Simulation summary

Y4Al4O11 (P1), positive charge carriers (holes) by HSE06+SOC => highest power factor over relaxation time (300 K) 7.8 ×10¹⁰ W/(m K² s), highest power factor over relaxation time (600 K) 15 ×10¹⁰ W/(m K² s), highest power factor over relaxation time (900 K) 20 ×10¹⁰ W/(m K² s)
YTaBi2O8 (Immm) by r2SCAN meta-GGA => volume 14.3 Å³/atom